First-principles data

Crystal	Functional	Remark	Result
BaMgF₄(010) [Cmc2₁]/Al₂TiO₅(010) [Cmcm] heterojunction	r²SCAN+rVV10 with HSE06 band edges	-	valence band step from Al₂TiO₅ to BaMgF₄ -2.32 eV; conduction band step from Al₂TiO₅ to BaMgF₄ 2.42 eV
LaP(100) [Fm3̄m]/Zn₂SnO₄(001) [Imma] [spinel (100)] heterojunction	r²SCAN+rVV10 with HSE06 band edges	-	valence band step from Zn₂SnO₄ to LaP 2.72 eV; conduction band step from Zn₂SnO₄ to LaP -0.02 eV
F-43m GaAs(110) on F-43m CdS(110)	r²SCAN+rVV10 with HSE06 band edges	-	valence band step from CdS to GaAs 1.39 eV
F-43m BN(110) on I41/amd TiO2(112), fit 2	r²SCAN+rVV10 with HSE06 band edges	-	valence band step from TiO₂ to BN 1.44 eV; conduction band step from TiO₂ to BN 3.64 eV
P-4m2 AlGaAs2(100) [zincblende (110)] on R-3m CuGaO2(01-12)	r²SCAN+rVV10 with HSE06 band edges	-	valence band step from CuGaO₂ to AlGaAs₂ 0.81 eV; conduction band step from CuGaO₂ to AlGaAs₂ 0.12 eV
ZnSe(110) [F4̄3m]/MoSe₂(0001) [P6₃/mmc] heterojunction	r²SCAN+rVV10 with HSE06 band edges	-	valence band step from MoSe₂ to ZnSe -0.749 eV; conduction band step from MoSe₂ to ZnSe 0.191 eV
ThCu₂P₂(0001) [P3̄m1]/ZrO₂(100) [P4₂/nmc] heterojunction	r²SCAN+rVV10 with HSE06 band edges	-	valence band step from ZrO₂ to ThCu₂P₂ 3.09 eV; conduction band step from ZrO₂ to ThCu₂P₂ -2.25 eV
Ba₃As₂O₈(011̄2) [R3̄m]/CaCN₂(112̄0) [R3̄m] heterojunction	r²SCAN+rVV10 with HSE06 band edges	-	valence band step from CaCN₂ to Ba₃As₂O₈ -2.03 eV; conduction band step from CaCN₂ to Ba₃As₂O₈ -0.62 eV
K₃As(0001) [P6₃/mmc]/BaCu₂O₂(100) [I4₁/amd] heterojunction	r²SCAN+rVV10 with HSE06 band edges	-	valence band step from BaCu₂O₂ to K₃As 1.35 eV; conduction band step from BaCu₂O₂ to K₃As -0.506 eV
I41/amd TiO2(101) on Immm CsS(101)	r²SCAN+rVV10 with HSE06 band edges	-	valence band step from CsS to TiO₂ -1.62 eV; conduction band step from CsS to TiO₂ -0.726 eV
PbS(110) [Fm3̄m]/NbRuSb(110) [F4̄3m] heterojunction, lattice match 3	r²SCAN+rVV10 with HSE06 band edges	-	valence band step from NbRuSb to PbS -0.302 eV; conduction band step from NbRuSb to PbS -0.852 eV
Fm-3m ZrO2(111) on R-3m SnSb2Te4(0001)	r²SCAN+rVV10 with HSE06 band edges	-	valence band step from SnSb₂Te₄ to ZrO₂ -2.60 eV; conduction band step from SnSb₂Te₄ to ZrO₂ 2.18 eV
BaF₂(110) [Fm3̄m]/Ag₃AsS₃(112̄0) [R3c] heterojunction	r²SCAN+rVV10 with HSE06 band edges	-	valence band step from Ag₃AsS₃ to BaF₂ -4.22 eV; conduction band step from Ag₃AsS₃ to BaF₂ 2.84 eV
AlP(110) [F4̄3m]/InGaP₂(112) [P4̄m2] [zincblende (110)] heterojunction	r²SCAN+rVV10	not checked against measurements	valence band step from InGaP₂ to AlP -0.78 eV; conduction band step from InGaP₂ to AlP -0.28 eV
CuAlS₂(101) [I4̄2d]/CuGaS₂(101) [I4̄2d] heterojunction, lattice match 2	r²SCAN+rVV10 with HSE06 band edges	not checked against measurements	valence band step from CuGaS₂ to CuAlS₂ -0.30 eV; conduction band step from CuGaS₂ to CuAlS₂ 0.65 eV
RbErS₂(101̄4) [R3̄m]/GaAs(110) [F4̄3m] heterojunction, lattice match 3	r²SCAN+rVV10 with HSE06 band edges	4f levels left out	valence band step from GaAs to RbErS₂ -1.30 eV; conduction band step from GaAs to RbErS₂ 0.556 eV
SrMg₂As₂(0001) [P3̄m1]/FeBO₃(0001) [R3̄c] heterojunction	r²SCAN+rVV10 with HSE06 band edges	-	valence band step from FeBO₃ to SrMg₂As₂ 2.22 eV; conduction band step from FeBO₃ to SrMg₂As₂ 0.345 eV
P4/nmm BaZrN2(001) on Pm-3m BaZrO3(100)	r²SCAN+rVV10 with HSE06 band edges	-	valence band step from BaZrO₃ to BaZrN₂ 1.61 eV; conduction band step from BaZrO₃ to BaZrN₂ -1.09 eV
ScAuSn(100) [F4̄3m]/Ca₄P₂O(001) [I4/mmm] heterojunction	r²SCAN+rVV10 with HSE06 band edges	-	valence band step from Ca₄P₂O to ScAuSn 2.14 eV; conduction band step from Ca₄P₂O to ScAuSn 0.26 eV
BaTe₂(100) [I4/mcm]/AlSb(111)B [F4̄3m] heterojunction	r²SCAN+rVV10 with HSE06 band edges	-	valence band step from AlSb to BaTe₂ -0.15 eV; conduction band step from AlSb to BaTe₂ -0.62 eV
ZnSnSb₂(110) [I4̄2d]/MgTi₂O₅(001) [Cmcm] heterojunction	r²SCAN+rVV10 with HSE06 band edges	-	valence band step from MgTi₂O₅ to ZnSnSb₂ 3.04 eV; conduction band step from MgTi₂O₅ to ZnSnSb₂ -1.05 eV
SiO₂(001) [P4₃2₁2]/La₂Sn₂O₇(100) [Fd3̄m] heterojunction	r²SCAN+rVV10 with HSE06 band edges	-	valence band step from La₂Sn₂O₇ to SiO₂ -1.91 eV; conduction band step from La₂Sn₂O₇ to SiO₂ 1.24 eV
ZnSe(110) [F4̄3m]/CrN(100) [Fm3̄m] heterojunction	r²SCAN+rVV10 with HSE06 band edges	-	valence band step from CrN to ZnSe -0.239 eV; conduction band step from CrN to ZnSe 0.484 eV
F-43m ZnTe(110) on I-42d AgAlTe2(110), fit 2	r²SCAN+rVV10	this method missed its lab check	valence band step from AgAlTe₂ to ZnTe -0.14 eV; conduction band step from AgAlTe₂ to ZnTe -0.14 eV